DFT results

compound  symmetry  case  method  remark  pair interaction energy (negative = attractive) [eV]
ScTi7Ni4 intermetallic  Cm  far pair  HSE06 hybrid DFT  doubtful: it includes the strain energy of another functional's geometry  -0.183
Sn3Ge6Si14P  P1  middle pair  DFT (PBEsol)  -  0.532